Computed values

At the DFT (PBEsol) level, Co4SiGe (Imma) shows a unit-cell volume of 274.2 Å³, a number of formula units Z of 4 and a volume per atom of 11.42 Å³.
At the DFT (r2SCAN) level, Ti₃Fe₂Ga₃ (P6̄2m) shows a unit cell volume of 113.7 Å³ and a number of atoms in the cell of 8.